Computed values

SrCd3O4 (Pm-3m) by DFT (r2SCAN) → energy of mixing ΔE_mix (reference states: CdO and SrO, both in space group Fm-3m) 38.61 meV atom⁻¹